| compound | symmetry | theory | result |
|---|---|---|---|
| AlNi5Y12 | Immm, No. 71 | r²SCAN | absorptive part of the interband relative permittivity at 3 eV 12; absorptive part of the interband relative permittivity at 5 eV 5.5 |
| CdNa2Te2 | Ibam, No. 72 | HSE | calculated E_gap 2.23 eV |
| AsCdP | Pna21, No. 33 | r2SCAN+rVV10 | magnetization M 0.00 μ_B/atom |
| Ca2PdPt4Si3 | P-4m2, No. 115 | r²SCAN | unscreened free-electron (Drude) plasma energy 4.18 eV; minimum principal-axis bare plasma energy ħω_p,min 3.42 eV; lowest plasmon energy 15.23 eV; plasmonic FOM (−Re ε/Im ε) at 633 nm 0.35; fraction of incident sunlight absorbed by an opaque specimen 39 %; luminous transmittance T_lum for a 10 nm thin film 32 % |